Calculated properties

crystal & symmetry & functional & unit cell volume [Å³] & number of atoms in the cell \\
\hline
VAg4Au4 & I4/mmm & r2SCAN & 310.5 & 18 \\